Simulation summary

| crystal | symmetry | functional | average DOS within approximately ±0.4 eV of the Fermi level [states/eV per atom] |
|---|---|---|---|
| MoGeSi | No. 42 | HSEsol | 0.078 |